Computed values

rhombohedral Al1 Cd1 Sb1 Se1 (R3m)
functional: r2SCAN and r2SCAN+rVV10
remark: signs depend on the cell's orientation
ions' part of the Pockels coefficient (r51): -0.30 pm/V
ions' part of the Pockels coefficient (r22): 0.03 pm/V
ions' part of the Pockels coefficient (r13): -0.13 pm/V
ions' part of the Pockels coefficient (r33): -0.79 pm/V

BaNbVO6 (P3)
functional: r²SCAN
remark: signs depend on the cell's orientation
ions' part of the Pockels coefficient (r51): 3.89 pm/V
ions' part of the Pockels coefficient (r11): -2.19 pm/V
ions' part of the Pockels coefficient (r22): 1.55 pm/V
ions' part of the Pockels coefficient (r13): 1.03 pm/V
ions' part of the Pockels coefficient (r41): 0.32 pm/V
ions' part of the Pockels coefficient (r33): 1.28 pm/V

cubic Al2 Ca3 F14 Na2 (I2$_{1}$3)
functional: r²SCAN
remark: signs depend on the cell's orientation
ions' part of the Pockels coefficient (r41): 0.33 pm/V

orthorhombic Ga1 Ir1 S1 (Pmn2$_{1}$)
functional: r²SCAN
remark: signs depend on the cell's orientation
ions' part of the Pockels coefficient (r33): 0.58 pm/V
ions' part of the Pockels coefficient (r51): 1.26 pm/V
ions' part of the Pockels coefficient (r13): 0.33 pm/V
ions' part of the Pockels coefficient (r23): 0.87 pm/V
ions' part of the Pockels coefficient (r42): 0.57 pm/V